r2SCAN run on Sr2BiAlS5 (Cmc2_1) finished: formation energy = -1.60 eV atom⁻¹
r2SCAN run on KLiF2 (C2/c) finished: formation energy = -3.02 eV atom⁻¹
r²SCAN+SOC run on AgPd2Zn (Fm-3m), started as I4/mmm finished: formation energy = -0.32 eV atom⁻¹
r2SCAN run on Ni8GeSi7 (P-1) finished: formation energy = -0.44 eV atom⁻¹
HSE06 run on Ag4SeF2 (P2/m) (remark: doubtful: it includes the strain energy of another functional's geometry) finished: formation energy = -0.62 eV atom⁻¹
r2SCAN run on Sc2Co3Ga4 (Fmmm) finished: formation energy = -0.39 eV atom⁻¹
LDA run on MgIrNi2C (P4/mmm) (remark: doubtful: it includes the strain energy of another functional's geometry) finished: formation energy = -0.15 eV atom⁻¹
r²SCAN+U run on LiCeIn2Cl6 (C2/m) finished: formation energy = -1.84 eV atom⁻¹
r2SCAN run on ZrNiSb (P-6m2) finished: formation energy = -0.59 eV atom⁻¹
PET-OMat-S (machine-learned potential) run on Cu5Ni (P4/mmm) finished: formation energy = 0.01 eV atom⁻¹
r2SCAN run on LaRhSiO5 (C2/c), no spin finished: formation energy = -2.59 eV atom⁻¹
r²SCAN+rVV10 run on Y2SnTe (I4_1/amd) finished: formation energy = -1.30 eV atom⁻¹
PBEsol run on ScAgNiGa (P-3m1) finished: formation energy = -0.43 eV atom⁻¹
r2SCAN run on Ag2MgSnTe4 (I-42m) finished: formation energy = -0.38 eV atom⁻¹
r2SCAN run on WMo2Pt2 (I4mm) finished: formation energy = -0.12 eV atom⁻¹
r2SCAN run on 1T-TiS2 (P-3m1) finished: formation energy = -1.50 eV atom⁻¹; vs experiment: formation enthalpy = -407.1 kJ/mol (298 K)
r²SCAN+U run on SrIn2NpF8 (Pmmm) finished: formation energy = -3.28 eV atom⁻¹
r²SCAN+rVV10 run on CsGdSe2 (R-3m) finished: formation energy = -2.01 eV atom⁻¹
r²SCAN+rVV10 run on CsAg3ZrTe4 (P21/m) finished: formation energy = -0.66 eV atom⁻¹
r2SCAN run on Sc2Ni2Zn (P4/mbm) finished: formation energy = -0.43 eV atom⁻¹
r2SCAN run on CuZr2N3 (Pnma), no spin finished: formation energy = -1.32 eV atom⁻¹
r2SCAN run on LaNiSbO6 (P312) finished: formation energy = -2.03 eV atom⁻¹
r2SCAN run on FeZr7O16 (P1) finished: formation energy = -3.38 eV atom⁻¹
r²SCAN+rVV10 run on Na2PbSnS4 (Pmn21) finished: formation energy = -0.89 eV atom⁻¹
r2SCAN run on BaMgAl (Pnma) finished: formation energy = -0.14 eV atom⁻¹
r2SCAN run on UCoNi (Imma) finished: formation energy = -0.14 eV atom⁻¹
r²SCAN+rVV10 run on Au2P7 (C2/m), no spin finished: formation energy = -0.08 eV atom⁻¹
rev-vdW-DF2 run on TaNi3 (P2_1/m) finished: formation energy = -0.38 eV atom⁻¹
r2SCAN run on SrLa8Ir5 (C2/m) finished: formation energy = -0.67 eV atom⁻¹
r2SCAN run on FeSn2Ge (P-3m1) finished: formation energy = 0.05 eV atom⁻¹
N12 run on Ba2CaS3 (P-3m1) finished: formation energy = -1.94 eV atom⁻¹
r2SCAN run on Ba4O3F2 (C2/m) finished: formation energy = -3.17 eV atom⁻¹